crystal, space group, functional, result
Co2Ca2BSi, "C2/m, no. 12", PBEsol+DMFT, linear specific heat coefficient γ 10.266 mJ/(mol K²)
Sn4Pd3, "C2/m, no. 12", r²SCAN, energy above the convex hull 8 meV per atom; atomization energy per atom 4.04 eV per atom; D(E_F) 0.32 per eV per atom; unrenormalised electronic heat capacity coefficient 5.32 mJ/(mol K²); theoretical density 9.15 g/cm^3; formation energy per atom including spin-orbit coupling -0.418 eV per atom